Calculated properties

| compound | symmetry | functional | result |
|---|---|---|---|
| rhombohedral Ir3Sn2S2 | R-3m | SevenNet-l3i5 (machine-learned potential) | lowest q = 0 optical phonon frequency ν_opt (minus sign if imaginary) -53.29 cm^-1 |
| tetragonal Be(N3)2 | I-42d | r²SCAN | D_calc 0.80 g/cc; signed distance to the hull of all other phases (positive above) 482 meV atom⁻¹; cohesive energy 4.47 eV/atom |
| BaLu2HfO6 | P21 | HSE | calculated smallest valence-to-conduction band separation at the same k-point 5.96 eV; D_calc 9.13 g/cc; signed distance to the hull of all other phases (positive above) 110 meV atom⁻¹ |
| rhombohedral NaTaO2 | R3m | r²SCAN | volume per atom 11 Å3/atom |